Compound; Space group; Case; Functional; Remark; Result
RaAl2(CO3)2(OH)4·3H2O; P-1; -; r2SCAN+rVV10; -; "energy above hull 0.0 meV/atom; cohesive energy 4.82 eV/atom; density 3.45 g/cm³; formation energy with spin-orbit coupling -1.787 eV/atom"
strontium subnitride; P-3m1; -; r2SCAN+rVV10; -; energy of formation -0.72 eV/atom
TiMnTe4; P-3m1; at 0.5 GPa; r2SCAN+rVV10; without LO-TO splitting; top optical phonon 275 cm-1
Zn3Au2Gd; P6/mmm; -; DFT-r2SCAN; -; "nearest neighbours (Zn–Zn) 2.67 Å; nearest neighbours (Au–Zn) 2.69 Å; nearest neighbours (Gd–Au) 3.08 Å"
AgGa0.233Al0.767O2; R-3m; disordered solid solution; DFT-r2SCAN; -; energy of formation -2.00 eV/atom
cerium(III) vanadium(III) oxide; P21/c; -; r2SCAN+U; -; net moment 0.20 μB/atom
AgCu3Ba4; Pmm2; -; DFT-r2SCAN; -; volume 34.7 Å³/atom
VCrSrO5; C2/c; -; r2SCAN+U; elastically unstable; elastic constant (C46) 24.6 GPa
Ba2CrO4; P21/c; -; r2SCAN+U; -; "elastic constant (C11) 90.4 GPa; elastic constant (C12) 44.1 GPa; elastic constant (C13) 47.3 GPa; elastic constant (C22) 157 GPa; elastic constant (C23) 48.1 GPa; elastic constant (C33) 104 GPa"
Y2BiO2(001)/InGaSb2(001) [zincblende (100)] stack; -; -; r2SCAN+rVV10; this method failed a lab check: work of separation; work of separation 1.83 J/m²
AlFe10B3; Fm-3m; (311)-oriented surface; DFT-r2SCAN; -; surface energy 2.51 J/m2
RuVB; P-62m; -; DFT-r2SCAN; -; "magnetisation 0.19 T; spin polarisation at Fermi level 44 %"
In2GaSb3; Imm2; -; PET-OMat-S (machine-learned potential); -; lowest optical phonon at the zone centre (negative if imaginary) 35.54 cm⁻¹
K3AuGe4; Pmmn; holes; HSE06+SOC; -; "Seebeck coefficient at 600 K (doping 1e+18 per cm³) 650 μV/K; Seebeck coefficient at 600 K (doping 1e+19 per cm³) 451 μV/K; Seebeck coefficient at 600 K (doping 1e+20 per cm³) 255 μV/K; Seebeck coefficient at 600 K (doping 1e+21 per cm³) 102 μV/K"
BaCu2S2(001)/tetragonal BaTiO3(210) stack; -; -; r2SCAN+rVV10; -; "work of separation 1.55 J/m²; shortest distance across 1.95 Å; interface dipole 2.41 eV"
Ra2FeHP4O14; P1; -; r2SCAN+U; -; net moment 0.00 μB/atom
VCrLi2O4; C2/m; T/K = 600; r2SCAN+U; -; "cubic forces at classical thermal displacements percent of harmonic 22; four phonon percent of heat carrying phonons scattering 18; tunnelling percent of conductivity 15"
Bi3LiS5; C2/m; -; DFT-r2SCAN; -; "nearest neighbours (Li–S) 2.53 Å; nearest neighbours (Bi–S) 2.58 Å"
PtCuSr3O6; C2/c; (001)-oriented surface, top layer Sr, then O, from the bulk band edges; DFT-r2SCAN; -; surface ionization energy 3.69 eV
wurtzite AlN; P63mc; Ca on Al's site next to Sc on Al's site; DFT-r2SCAN; -; "transition level above valence band (+1/0) 0.03 eV; transition level above valence band (0/-1) 0.57 eV"
ScGd3O6; R-3; T/K = 600; DFT-r2SCAN; -; "lattice thermal conductivity (a) 5.0 W/(m K); lattice thermal conductivity (b) 5.0 W/(m K); lattice thermal conductivity (c) 4.3 W/(m K)"
Ga2ZnPt2; P-3m1; Ag dopant on a Pt site, 5.56% Ag doping; DFT-PBEsol; -; density of states within about 0.4 eV of the Fermi level 0.314 states/eV per atom
PtCsO3; P63/mmc; -; DFT-r2SCAN; -; "sizes of spin moments (with spin-orbit coupling, Pt) 0.00 μB; sizes of spin moments (with spin-orbit coupling, O) 0.03 μB"
PdSr2Si; R3m; -; r2SCAN+rVV10; -; "shear modulus 10.2 GPa; Young's modulus 27.1 GPa; Poisson ratio 0.33; density 3.93 g/cm³; hydrostatic bulk modulus 24.1 GPa; universal anisotropy index 5.1"